Computed values

RhTlCs2Br6 in Fm-3m | r2SCAN+rVV10 | mean Bader atomic volume of cesium: 39.9 Å3 | mean Bader atomic volume of thallium: 26.9 Å3 | mean Bader atomic volume of rhodium: 14.7 Å3 | mean Bader atomic volume of bromine: 36.1 Å3
MgPmRbBr6 in P-31c | r2SCAN+rVV10 | mean Bader atomic volume of rubidium: 29.6 Å3 | mean Bader atomic volume of promethium: 18.9 Å3 | mean Bader atomic volume of magnesium: 6.0 Å3 | mean Bader atomic volume of bromine: 43.1 Å3